{"compound": "ZnAl₂P₂S", "space_group": "No. 156", "method": "DFT-HSE06", "remark": "or more", "hole mass in HSE06, in the heaviest direction [mₑ]": 50}